r²SCAN gives CrRu5Al4 (P4/mmm) a ΔEf of -0.57 eV per atom.

r²SCAN gives Sc3Zr5N8 (R-3m, No. 166) a ΔEf of -2.06 eV per atom.

WC gives Zr2Si (dizirconium silicide) (P4/nmm, No. 129) (remark: doubtful: it includes the strain energy of another functional's geometry) a ΔEf of -0.72 eV per atom. Measurements on Zr2Si (CuAl2 type, I4/mcm) find a formation enthalpy of -50 kcal/mol (298 K).

RPA@r2SCAN gives Ni2HfGe2 (I4/mmm) a ΔEf of -0.44 eV per atom.

r²SCAN gives AgNbO3 (silver niobate) (P4mm, No. 99) a ΔEf of -2.11 eV per atom.

r²SCAN gives Sc2CS (R-3m, No. 166) a ΔEf of -1.55 eV per atom.

GGA-PBEsol predicts that Au3NbS3Te (R3m, No. 160) has a ΔEf of -0.35 eV per atom.

r²SCAN predicts that V2CrGa (P4/mmm) has a ΔEf of -0.14 eV per atom.

r2SCAN+U gives a random alloy of Sr3V0.5Ru1.5O7 (I4/mmm, No. 139) a ΔEf of -2.48 eV per atom.

r2SCAN+rVV10 predicts that C10H20N2O2 (P-1) has a ΔEf of -0.30 eV per atom.

LAK predicts that B7P2As3Sb2 (R3m) (remark: doubtful: it includes the strain energy of another functional's geometry) has a ΔEf of 0.04 eV per atom.

GGA-PBEsol gives MgLi2GeSe4 (I-42m, No. 121) a ΔEf of -0.87 eV per atom.

r²SCAN gives AgCu3Se3 (R-3, No. 148) a ΔEf of -0.15 eV per atom.

r²SCAN predicts that Ti2MoB6 (P6/mmm, No. 191) has a ΔEf of -0.86 eV per atom.

r²SCAN gives Hg2Zn2OF6 (Fd-3m, No. 227) a ΔEf of -1.97 eV per atom.

r²SCAN predicts that Sc3Fe (Cmcm, No. 63) has a ΔEf of 0.02 eV per atom.

SevenNet-l3i5 (machine-learned potential) predicts that ScPt2Si2 (I4/mmm, No. 139) has a ΔEf of -0.90 eV per atom.

r²SCAN gives MgRuTaO6 (P42nm, No. 102) a ΔEf of -2.30 eV per atom.

r²SCAN gives AgAl3 (P-1, No. 2) a ΔEf of 0.03 eV per atom.

GGA-PBEsol gives Ni8Sb (I4/mmm, No. 139) a ΔEf of -0.05 eV per atom.

r2SCAN+rVV10 predicts that SrCaAg2Br6 (R3) has a ΔEf of -1.55 eV per atom.

r²SCAN predicts that La6PdAl2 (P-62m, No. 189) has a ΔEf of -0.36 eV per atom.

GGA-PBEsol gives KAg2CuO2 (I4/mmm, No. 139) a ΔEf of -0.36 eV per atom.

GGA-PBEsol predicts that WMoSi2C4 (P3m1, No. 156) has a ΔEf of 0.19 eV per atom.